Computed values

Calculations on Ba vacancy in Ba2BiTaO6 [C2/m] (in the growth that favours it most) with r²SCAN with HSE06 band edges (remark: The perfect crystal gains by a distortion that a defect or a carrier set off in another calculation, so it is probably unstable at 0 K, and these numbers are for the undistorted form) yield a formation energy with Fermi level at valence band top (charge -2) of 2.68 eV.
With r²SCAN+rVV10 with HSE06 band edges, we obtain for a beryllium self-interstitial in ZnBeTe2 [Pmn21] (Δμ at the growth limit of lowest defect ΔHf) (remark: further charges may be stable) a formation energy with Fermi level at valence band top (charge +2) of 1.05 eV and a formation energy with Fermi level at valence band top (charge -2) of 7.42 eV.
Calculations on N on S's site in Ga2S3 [Imm2] (site 4d at 0 0.33 0.24, in the growth that favours it most) with r²SCAN with HSE06 band edges (remark: further charges may be stable) yield a formation energy with Fermi level at valence band top (charge 0) of 1.99 eV and a formation energy with Fermi level at valence band top (charge -1) of 2.64 eV.
With r²SCAN with HSE06 band edges, we obtain for an oxygen vacancy defect in tetragonal LaVO4 [I41/amd] (Δμ at the growth limit of lowest defect ΔHf) (remark: further charges may be stable) a formation energy with Fermi level at valence band top (charge +1) of -1.22 eV and a formation energy with Fermi level at valence band top (charge 0) of 2.33 eV.